HSE06 with spin–orbit coupling run on tetragonal BiOSe (space group I4/mmm), holes in the valence band finished: highest power factor over relaxation time (300 K) = 52 ×10¹⁰ W/(m K² s), highest power factor over relaxation time (600 K) = 89 ×10¹⁰ W/(m K² s), highest power factor over relaxation time (900 K) = 110 ×10¹⁰ W/(m K² s)
HSE06 with spin–orbit coupling run on monoclinic Si₂Te₃S (space group Cm), holes in the valence band finished: highest power factor over relaxation time (300 K) = 13 ×10¹⁰ W/(m K² s), highest power factor over relaxation time (600 K) = 25 ×10¹⁰ W/(m K² s), highest power factor over relaxation time (900 K) = 29 ×10¹⁰ W/(m K² s)
r2SCAN with spin–orbit coupling run on NaTaN2 (space group R-3m), electrons finished: highest power factor over relaxation time (300 K) = 15 ×10¹⁰ W/(m K² s), highest power factor over relaxation time (600 K) = 44 ×10¹⁰ W/(m K² s), highest power factor over relaxation time (900 K) = 82 ×10¹⁰ W/(m K² s)
r2SCAN with spin–orbit coupling run on monoclinic Y₃PO₃ (space group C2/m), conduction electrons finished: highest power factor over relaxation time (300 K) = 12 ×10¹⁰ W/(m K² s), highest power factor over relaxation time (600 K) = 20 ×10¹⁰ W/(m K² s), highest power factor over relaxation time (900 K) = 23 ×10¹⁰ W/(m K² s)
HSE06 with spin–orbit coupling run on orthorhombic CsBePO₄ (space group Pnma), holes in the valence band finished: highest power factor over relaxation time (300 K) = 13 ×10¹⁰ W/(m K² s), highest power factor over relaxation time (600 K) = 22 ×10¹⁰ W/(m K² s), highest power factor over relaxation time (900 K) = 27 ×10¹⁰ W/(m K² s)
r2SCAN with spin–orbit coupling run on tetragonal AgCuIn₂Te₄ (space group I4̄2m), holes in the valence band (remark: The undoped crystal's own electrons and holes change the coefficient by 10 μV/K or more up to 10¹⁸ per cm³ at 300 K, up to 10¹⁹ at 600 K and up to 10²⁰ at 900 K, and the second set's often at heavier doping and lower temperature too. Those values, of which some even have their sign reversed, hang on the gap, and on giving electrons and holes the same relaxation time. r2SCAN usually makes a gap too narrow. HSE06 gives these bands a gap of 0.52 eV) finished: highest power factor over relaxation time (300 K) = 4.7 ×10¹⁰ W/(m K² s), highest power factor over relaxation time (600 K) = 15 ×10¹⁰ W/(m K² s), highest power factor over relaxation time (900 K) = 32 ×10¹⁰ W/(m K² s)
HSE06 with spin–orbit coupling run on orthorhombic ZnInAlF₆ (space group Imma), holes in the valence band (remark: The holes are so heavy that they may hop rather than move in bands, which the calculation assumes) finished: highest power factor over relaxation time (300 K) = 11 ×10¹⁰ W/(m K² s), highest power factor over relaxation time (600 K) = 13 ×10¹⁰ W/(m K² s), highest power factor over relaxation time (900 K) = 14 ×10¹⁰ W/(m K² s)
r2SCAN with spin–orbit coupling run on monoclinic SnGeS₃ (space group P2₁/c), holes in the valence band finished: highest power factor over relaxation time (300 K) = 5.0 ×10¹⁰ W/(m K² s), highest power factor over relaxation time (600 K) = 14 ×10¹⁰ W/(m K² s), highest power factor over relaxation time (900 K) = 23 ×10¹⁰ W/(m K² s)